{"formula": "BaZn3V2O8(OH)2", "sg": "R-3m", "case": "holes", "xc": "r²SCAN with spin–orbit coupling", "highest power factor over relaxation time (300 K) [×10¹⁰ W/(m K² s)]": 15, "highest power factor over relaxation time (600 K) [×10¹⁰ W/(m K² s)]": 27, "highest power factor over relaxation time (900 K) [×10¹⁰ W/(m K² s)]": 33}
{"formula": "orthorhombic Ag2BO2F", "sg": "Cmcm, no. 63", "case": "holes", "xc": "HSE06 with spin–orbit coupling", "highest power factor over relaxation time (300 K) [×10¹⁰ W/(m K² s)]": 9.8, "highest power factor over relaxation time (600 K) [×10¹⁰ W/(m K² s)]": 23, "highest power factor over relaxation time (900 K) [×10¹⁰ W/(m K² s)]": 33}
{"formula": "Sr2CaBi2", "sg": "P-3m1", "case": "holes", "xc": "HSE06 with spin–orbit coupling", "highest power factor over relaxation time (300 K) [×10¹⁰ W/(m K² s)]": 4.8, "highest power factor over relaxation time (600 K) [×10¹⁰ W/(m K² s)]": 12, "highest power factor over relaxation time (900 K) [×10¹⁰ W/(m K² s)]": 19}
{"formula": "sylvanite (AgAuTe4)", "case": "electrons", "xc": "HSE06 with spin–orbit coupling", "highest power factor over relaxation time (300 K) [×10¹⁰ W/(m K² s)]": 11, "highest power factor over relaxation time (600 K) [×10¹⁰ W/(m K² s)]": 34, "highest power factor over relaxation time (900 K) [×10¹⁰ W/(m K² s)]": 57}